Simulation summary

r2SCAN predicts that Ti2TaAl5 (space group Pmmm) has a volume of the conventional unit cell (8 atoms) of 127.1 Å³. r2SCAN gives TlTiF₄ (space group P4/mmm, #123) a unit-cell volume of 100.9 Å³ and a number of atoms in the cell of 6. HSE06 predicts that Sr₂Ca₂SO₃ (space group Imm2, #44) has a unit cell volume of 293.3 Å³ and a number of formula units Z of 2. HSE06 predicts that Sr2FeO2F2 (space group I4/mmm) has a unit cell volume of 208.6 Å³ and a number of formula units Z of 2. PBEsol gives Al₆N₅As (space group P3m1, #156) a unit-cell volume of 147.1 Å³, a number of formula units Z of 1 and a volume per atom of 12.26 Å³. MACE-MPA-0 (machine-learned potential) gives WMoTiSi3 (space group Amm2) a unit cell volume (12 atoms) of 170.4 Å³. r2SCAN gives Fe5RhPd4 (space group P4/mmm) a conventional cell volume of 136.9 Å³, a number of atoms in the cell of 10 and a volume per atom of 13.69 Å³. LAK gives rock-salt ScN (space group Fm3̄m, #225) a unit cell volume (8 atoms) of 92.98 Å³. r²SCAN+U+rVV10 gives KTl₂MnBr₆ (space group P1̄, #2) a unit cell volume of 325.5 Å³, a number of atoms in the cell of 10 and a volume per atom of 32.55 Å³. r2SCAN predicts that Ca₄Mg₃In (space group R3̄m, #166) has a cell volume V (hexagonal axes, 24 atoms) of 725.8 Å³ and a volume per atom of 30.24 Å³. r2SCAN predicts that LiCeTiO₄ (space group P4/nmm, #129) has a volume of the conventional unit cell (Z = 2) of 169.3 Å³ and a volume per atom of 12.09 Å³. PBEsol gives BaAu₂InSn (space group I4̄m2, #119) a volume of the unit cell (10 atoms) of 255.2 Å³. r2SCAN gives tetragonal FeSi₂ a volume of the unit cell of 36.75 Å³ and a number of atoms in the cell of 3. GAM gives MgHg₃S₄ (space group R3m, #160) a volume of the conventional unit cell (hexagonal axes) of 641.1 Å³ and a number of formula units Z of 3. r2SCAN gives SrBi2O4 (space group I41) a unit cell volume of 524.4 Å³ and a number of formula units Z of 4. PBE gives NaLiP₂F₁₂ (space group R3̄m, #166) a volume of the conventional unit cell (hexagonal axes) of 669.6 Å³ and a number of formula units Z of 3. PET-OMat-S (machine-learned potential) gives Zr₃Ti₄N₇ (space group Immm, #71) a volume of the unit cell (28 atoms) of 301.8 Å³ and a volume per atom of 10.78 Å³. SCAN+rVV10 gives LaTi₂InC (space group P4/mmm, #123) a unit-cell volume (5 atoms) of 98.75 Å³. r2SCAN predicts that Zr₂GeC (space group R3̄m, #166) has a cell volume V (hexagonal axes) of 198.5 Å³ and a number of formula units Z of 3. r2SCAN gives PtCu6 (space group R-3m) a cell volume V (hexagonal axes) of 254.5 Å³ and a number of formula units Z of 3. r2SCAN gives In5Ga2Sb3As4 (space group R3m) a unit-cell volume (hexagonal axes, 42 atoms) of 1244 Å³. r2SCAN predicts that Sc₂CuAgSn₂S₆ (space group Cm, #8) has a volume of the unit cell of 520.0 Å³ and a number of atoms in the cell of 24. vdW-DF-C09 gives CuAl2AsSe2 (space group F222) a conventional cell volume of 539.1 Å³ and a number of atoms in the cell of 24. r2SCAN predicts that Ru₄Pd₄Sb₃As (space group P4̄3m, #215) has a cell volume of 214.0 Å³, a number of atoms in the cell of 12 and a volume per atom of 17.83 Å³.